{"compound": "In2Se3-tet on WS2", "method": "r²SCAN+rVV10 with HSE06 band edges", "remark": "this method failed a lab check: barrier for holes", "valence band offset Ev(WS2) − Ev(In2Se3-tet) [eV]": -0.367}
{"compound": "vertical GaGeTe/InSe heterostructure of monolayers", "method": "r²SCAN+rVV10 with HSE06 band edges", "remark": "this method failed a lab check: barrier for holes", "valence band offset Ev(InSe) − Ev(GaGeTe) [eV]": -1.059}